DFT results

* TaAs$_2$ (space group I4/mmm): DFT (PBEsol) bulk modulus K 160 GPa